Computed values

Measurements on CoSbS (Pbca) find a density of 6.9 g/cm³ (paracostibite, natural mineral, measured density). r²SCAN+rVV10 gives orthorhombic CoSbS (No. 61) a density of 7.08 g/cm³, an energy above competing phases of -25 meV/atom and a cohesive energy of 4.00 eV/atom.
r²SCAN with HSE06's shift gives amorphous Si0.88Al0.12O0.447N0.995 (remark: a learned potential made the glass) a computed Tauc gap of 5.111 eV and a refractive index at 633 nm of 1.898.
r2SCAN predicts that tetragonal LaRhH2 (lanthanum rhodium hydride) (No. 123) has a states at the Fermi level per eV per atom of its element (La 5d) of 0.70, a states at the Fermi level per eV per atom of its element (La 4f) of 0.071, a states at the Fermi level per eV per atom of its element (Rh 4d) of 0.42 and a states at the Fermi level per eV per atom of its element (H 1s) of 0.033.
r²SCAN+rVV10 predicts that triclinic C6H5ClN2O2 (No. 2) has a distance to the next valence band of 0.00 eV.
optB86b-vdW predicts that orthorhombic Nd2SbTe5 (No. 38) (remark: 4f moments left out) has a magnetic moment of 0.00 μB per atom.
r²SCAN+U predicts that orthorhombic CsSrTiF6 (cesium strontium titanium fluoride) (No. 74) has a volume of 18.0 Å³ per atom.
r2SCAN gives cubic intermetallic ScHfFeIr (No. 216) a largest spin moment within a sphere of 1.30 μB.
r2SCAN gives rhombohedral HgGa4As4S (No. 160) (-1.2% biaxial strain in the (10-10) plane) a computed band gap of 0.74 eV.
r²SCAN with HSE06 band edges predicts that IrTe2 on AlN(0001) (remark: this method failed its lab check) has an electron barrier of 1.69 eV and a hole barrier of 3.92 eV.
r2SCAN gives LaPd4In2Al (R-3m) a states at the Fermi level of 0.49 per eV per atom.
r²SCAN+rVV10 predicts that K3Pu3SnS8 (R-3m) has a volume of 27.7 Å³ per atom.
HSE06 gives rhombohedral YInSTe (No. 160) a computed band gap of 1.48 eV.
r²SCAN with HSE06 band edges predicts that Si on Be's site in Be2GeSiAs4 (I-4) (site 2a at 0 0 0, in the growth that favours it most) (remark: further charges may be stable) has a formation energy with Fermi level at valence band top (charge +2) of -0.04 eV, a formation energy with Fermi level at valence band top (charge +1) of 1.09 eV and a formation energy with Fermi level at valence band top (charge 0) of 2.31 eV.
PBEsol predicts that Mn4HgGaC2 (P-6m2) (spins alternating (11-20) planes) has a magnetic moment of 0.00 μB per atom.
r²SCAN+rVV10 predicts that Cm InGa3N4(010) [wurtzite (11-20)] on Fm-3m BaTe(100) has a work of separation of 0.72 J/m², a shortest distance across of 2.81 Å and an interface dipole of 0.64 eV.
PBEsol predicts that orthorhombic Ag2CdGeS2Se2 (No. 42) (remark: doubtful: the gap is so narrow that the bands may be crossed or inverted) has a computed band gap of 0.04 eV.
HSE06+SOC gives tetragonal CaRh2Si2 (calcium rhodium silicide) (No. 139) a undoped conductivity over relaxation time (a, 300 K) of 400 ×10¹⁸ per Ω m s, a undoped conductivity over relaxation time (a, 600 K) of 400 ×10¹⁸ per Ω m s, a undoped conductivity over relaxation time (a, 900 K) of 400 ×10¹⁸ per Ω m s, a undoped conductivity over relaxation time (c, 300 K) of 750 ×10¹⁸ per Ω m s, a undoped conductivity over relaxation time (c, 600 K) of 750 ×10¹⁸ per Ω m s and a undoped conductivity over relaxation time (c, 900 K) of 740 ×10¹⁸ per Ω m s.
r²SCAN+rVV10 gives monoclinic BaAgSbSe3 (No. 11) a gap slope with pressure of 26.1 meV/GPa, a computed gap slope with log volume of -0.91 eV and a hydrostatic bulk modulus of 34.7 GPa.
r2SCAN gives orthorhombic intermetallic CaLa2Zn2 (No. 63) an absorption of a small sphere in water (400 to 700 nm) of 22 μm²/μm³ and an absorption of a small sphere in water (700 to 1350 nm) of 4.6 μm²/μm³.
r²SCAN+rVV10 predicts that a monoclinic InNbO4(110)/tetragonal InGaAs2(100) [zincblende (110)] stack has a work of separation of 0.632 J/m², a shortest distance across of 1.90 Å and an interface dipole of 0.162 eV.
r²SCAN+U+rVV10 gives monoclinic C4H8CrO5 (No. 15) a volume of 9.3 Å³ per atom.
r²SCAN+D3(BJ) gives the (110) surface of orthorhombic intermetallic Mg4La2PtAg (No. 38) (7.8 Å film) a surface energy of 1.34 J/m².
r2SCAN gives BaAu11Si (C2/m) an interband ε2 (0.5 eV) of 98, an interband ε2 (0.75 eV) of 68, an interband ε2 (1 eV) of 49, an interband ε2 (1.25 eV) of 35, an interband ε2 (1.5 eV) of 24 and an interband ε2 (2 eV) of 14.
HSE06 gives a missing nitrogen atom (v_N) in monoclinic InAl3N4 (indium aluminum nitride) (No. 8) (site 2a at 0.42 0 0.73) (remark: further charges may be stable) a transition level above valence band (+1/0) of 3.46 eV and a transition level below conduction band (+1/0) of 0.04 eV.